| crystal | functional | unit-cell volume [Å³] | number of atoms in the cell |
|---|---|---|---|
| polar orthorhombic ZrO$_{2}$ | HSE06 | 135.6 | 12 |